Simulation summary

Sc2ZrCoPd8 [P4/mmm], double counting: fixed, bands: r2scan, kelvin: 600 | r2SCAN+DMFT at 600 K with a fixed double counting | magnetic ions' share of the states at the poorer edge of the gap by DMFT, taken as 0 if there is no gap or a wide band sets it 0.00 %
Fe3Co2 [R-3m] | PBEsol+DMFT at 600 K with a fixed double counting | magnetic ions' share of the states at the poorer edge of the gap by DMFT, taken as 0 if there is no gap or a wide band sets it 0.00 % | mean lasting moment of the Fe atoms by DMFT 2.17 μB
Mn17Fe12 [I-43m, #217] | PBEsol+DMFT at 600 K with a fixed double counting | magnetic ions' share of the states at the poorer edge of the gap by DMFT, taken as 0 if there is no gap or a wide band sets it 0.00 % | mean lasting moment of the Mn atoms by DMFT 3.22 μB
Hf5MoN6 [C2/m, #12] | PBEsol+DMFT at 600 K | magnetic ions' share of the states at the poorer edge of the gap by DMFT, taken as 0 if there is no gap or a wide band sets it 0.00 %
Ti4N [Cmmm, #65] | r2SCAN+DMFT at 600 K with a fixed double counting | magnetic ions' share of the states at the poorer edge of the gap by DMFT, taken as 0 if there is no gap or a wide band sets it 0.00 %
LaCrCoSi2 [P4/nmm], double counting: fixed, bands: r2scan, kelvin: 600 | r2SCAN+DMFT at 600 K with a fixed double counting | magnetic ions' share of the states at the poorer edge of the gap by DMFT, taken as 0 if there is no gap or a wide band sets it 0.00 %
Ti5MoN6 [P63/mmc, #194], double counting: following, bands: r2scan, kelvin: 600 | r2SCAN+DMFT at 600 K | magnetic ions' share of the states at the poorer edge of the gap by DMFT, taken as 0 if there is no gap or a wide band sets it 0.00 %
Hf4CoAg [P4/mmm, #123] | r2SCAN+DMFT at 600 K with a fixed double counting | magnetic ions' share of the states at the poorer edge of the gap by DMFT, taken as 0 if there is no gap or a wide band sets it 0.00 %
Sc3Co2Ga9 [Immm, #71] | r2SCAN+DMFT at 600 K with a fixed double counting | magnetic ions' share of the states at the poorer edge of the gap by DMFT, taken as 0 if there is no gap or a wide band sets it 0.00 %
La2MnSb4 [P-4m2, #115], double counting: fixed, kelvin: 600 | r2SCAN+DMFT at 600 K with a fixed double counting | magnetic ions' share of the states at the poorer edge of the gap by DMFT, taken as 0 if there is no gap or a wide band sets it 0.00 %
Mo3Fe2C [P4132], double counting: fixed, bands: r2scan, kelvin: 600 | r2SCAN+DMFT at 600 K with a fixed double counting | magnetic ions' share of the states at the poorer edge of the gap by DMFT, taken as 0 if there is no gap or a wide band sets it 0.00 %
Gd2Ru2O7 [Fd-3m], double counting: fixed, bands: pbesol, kelvin: 600 | PBEsol+DMFT at 600 K with a fixed double counting | magnetic ions' share of the states at the poorer edge of the gap by DMFT, taken as 0 if there is no gap or a wide band sets it 0.00 %